First-principles data

DFT-HSE06 run on Al2NaKTe4 (space group P4/mcc) finished: calculated direct band gap = 2.23 eV
DFT-HSE06 run on UCdPbO6 (space group Pmma) finished: calculated direct band gap = 1.37 eV
DFT-r2SCAN run on MoTaAgS4 (space group Cmcm) finished: calculated direct band gap = 0.83 eV
DFT-HSE06 run on MgGa2Te3Se (space group P1) finished: calculated direct band gap = 2.44 eV, calculated band gap including spin-orbit coupling = 2.12 eV, calculated minimum vertical band gap in the presence of SOC = 2.18 eV
DFT-HSE06 run on PtNa3O4 (space group P2/c) finished: calculated direct band gap = 1.10 eV
DFT-HSE06 run on SrSi2B2O8 (space group Pnma) finished: calculated direct band gap = 7.46 eV, calculated band gap including spin-orbit coupling = 7.46 eV
DFT-HSE06 run on MnZnSiO5 (space group P-1) finished: calculated direct band gap = 3.35 eV
DFT-HSE06 run on ReMoCs3O8 (space group R3m) finished: calculated direct band gap = 4.66 eV, calculated band gap including spin-orbit coupling = 4.62 eV, calculated minimum vertical band gap in the presence of SOC = 4.64 eV